Q: What does r2SCAN+rVV10 give for cubic TiCoSb(110) with a hexagonal TiB2(10-11) overlayer (remark: this method failed a lab check: work of separation)?
A: The work of separation is 3.06 J/m2.

Task: estimate the r2SCAN+rVV10 result for hexagonal AlN(10-10) with a cubic La(111) overlayer (remark: this method failed a lab check: work of separation).
Answer: work of separation 2.51 J/m2